First-principles data

* hexagonal Ta-Au-Cu compound TaAuCu (P-6m2, hexagonal): r2SCAN+rVV10 conventional cell volume 45.55 Å³, number of atoms in the cell 3, volume per atom 15.18 Å³